Calculated properties

We ran PET-OMat-S (machine-learned potential) on ScGaO$_3$ (I4/mcm, no. 140) and found that its conventional cell volume (Z = 4) is 213.3 Å³.
When Na$_2$BaS$_2$ (P$\bar{3}$m1, no. 164) is calculated with WC, the unit cell volume is 134.0 Å³ and the number of atoms in the cell is 5.
We ran DFT (r2SCAN) on CsTl$_2$NbTe$_4$ (I$\bar{4}$2m, no. 121) and found that its cell volume V (16 atoms) is 651.9 Å³ and its volume per atom is 40.75 Å³.
When Fe$_2$AlSi (P4/mmm, no. 123) is calculated with DFT (r2SCAN), the cell volume V is 43.07 Å³ and the number of atoms in the cell is 4.
We ran DFT (r2SCAN) on Rb$_5$Ti$_8$O$_{18}$ (Pm, no. 6) and found that its unit cell volume is 436.5 Å³ and its number of formula units Z is 1.
We ran DFT (r2SCAN) on CaFeTeO$_6$ (P312, no. 149) and found that its unit cell volume is 110.6 Å³, its number of atoms in the cell is 9 and its volume per atom is 12.29 Å³.
When Cu2Mn3O8 (C2/m) is calculated with DFT (r2SCAN), the conventional cell volume (26 atoms) is 286.5 Å³.
When SrFe2O4 (P2/c) is calculated with r2SCAN+U, the unit cell volume (Z = 2) is 185.1 Å³ and the volume per atom is 13.22 Å³.
When SnO$_2$ (P4$_2$/nmc, no. 137) is calculated with SevenNet-0 (machine-learned potential), the volume of the conventional unit cell (Z = 2) is 72.02 Å³.
When Ge3Si5C4 (P3m1) is calculated with DFT (PBE), the unit cell volume is 179.5 Å³, the number of formula units Z is 1 and the volume per atom is 14.96 Å³.
When ScGa(PO$_4$)$_2$ (I$\bar{4}$m2, no. 119) is calculated with DFT (r2SCAN), the unit-cell volume (Z = 2) is 239.8 Å³.
We ran r2SCAN+rVV10 on Ti2Te3 (R-3c) and found that its conventional cell volume (hexagonal axes, 30 atoms) is 774.0 Å³.